Within MS0, PdTlF3 in Pm-3m is found to have a conventional cell volume (Z = 1) of 78.89 Å³.
Nb2SnSe4 in P-3m1 was studied in r²SCAN+rVV10, where its conventional cell volume equals 154.9 Å³ and its number of formula units Z equals 1.
PdErAsP in P4/nmm was studied in MACE-MPA-0 (machine-learned potential), where its conventional cell volume equals 149.1 Å³, its number of formula units Z equals 2 and its volume per atom equals 18.64 Å³.
Within r²SCAN+rVV10, SnZrMg2 in P4/mmm is found to have a conventional cell volume of 84.20 Å³, a number of formula units Z of 1 and a volume per atom of 21.05 Å³.
Hf2PS2 in R-3m was studied in r²SCAN+rVV10, where its conventional cell volume (hexagonal axes, Z = 3) equals 306.1 Å³.
Within DFT-LDA, MgZn3O4 in P3m1 is found to have a conventional cell volume (8 atoms) of 91.62 Å³ and a volume per atom of 11.45 Å³.
Within PBEsol+D3, Mg3SeTe2 in I-4m2 is found to have a conventional cell volume (12 atoms) of 358.6 Å³.
Within PET-OMat-S (machine-learned potential), LaScPt2Ge2 in P-3m1 is found to have a conventional cell volume of 120.6 Å³ and a number of formula units Z of 1.
Bi3Zn4K in P4/mmm was studied in PET-OMat-S (machine-learned potential), where its conventional cell volume (8 atoms) equals 234.8 Å³.
RhSCl in P21/m was studied in r²SCAN+rVV10, where its conventional cell volume equals 116.0 Å³ and its number of formula units Z equals 2.
hexagonal Ge2Sb2Te5 in P-3m1 was studied in r²SCAN+rVV10, where its conventional cell volume equals 277.4 Å³ and its number of atoms in the cell equals 9.
Within r2SCAN meta-GGA, C40 CrSi2 is found to have a conventional cell volume (9 atoms) of 104.3 Å³ and a volume per atom of 11.59 Å³.
LiGeTe2 in P-1 was studied in r²SCAN+rVV10, where its conventional cell volume equals 679.0 Å³, its number of atoms in the cell equals 24 and its volume per atom equals 28.29 Å³.
NbZrO4 in P21212 was studied in DFT (PBE), where its conventional cell volume (Z = 2) equals 149.3 Å³ and its volume per atom equals 12.44 Å³.
Within DFT (PBEsol), Hf2N2Se in P63/mmc is found to have a conventional cell volume of 145.6 Å³ and a number of formula units Z of 2.
Within PBEsol+D3, HP3-SiS2 is found to have a conventional cell volume (12 atoms) of 249.2 Å³ and a volume per atom of 20.76 Å³.